ZrSiTe4 (space group Cmc21)
functional: r²SCAN+rVV10
mdh*: 0.59 m_e
Nv at 300 K: 1.1e+19 cm^-3
splitting of the top two valence bands: 0.17 eV

Hg3PaSe2Br6 (space group C2/m)
functional: r²SCAN+rVV10
mdh*: 6.7 m_e
Nv at 300 K: 4.3e+20 cm^-3
splitting between the top valence band and the next same-spin band: 1.19 eV

C6H18HgMnN4Sb2Se5 (space group P-1)
functional: r²SCAN+rVV10
mdh*: 6.4 m_e
Nv at 300 K: 4e+20 cm^-3
splitting between the top valence band and the next same-spin band: 0.11 eV

V2I3Br (space group C2/m)
functional: r²SCAN+U+rVV10
mdh*: 4.8 m_e
Nv at 300 K: 2.7e+20 cm^-3
splitting between the top valence band and the next same-spin band: 0.00 eV

KTl2VO4 (space group Pmn21)
functional: r²SCAN+rVV10
mdh*: 2.4 m_e
Nv at 300 K: 9.4e+19 cm^-3
splitting of the top two valence bands: 0.64 eV

Pd2AgF11 (space group Ibam)
functional: r²SCAN+rVV10
mdh*: 9.4 m_e
Nv at 300 K: 7.2e+20 cm^-3
splitting of the top two valence bands: 0.00 eV

Pr(NH2SO3)3·2H2O (space group P-1)
functional: r²SCAN+rVV10
mdh*: 14 m_e
Nv at 300 K: 1.4e+21 cm^-3
splitting of the top two valence bands: 0.01 eV

SnLiRbS2 (space group C2/m)
functional: r²SCAN+rVV10
mdh*: 3.1 m_e
Nv at 300 K: 1.4e+20 cm^-3
splitting of the top two valence bands: 0.55 eV